DFT results

- RbBaAlF6 (F-43m): r2SCAN formation energy -3.85 eV per atom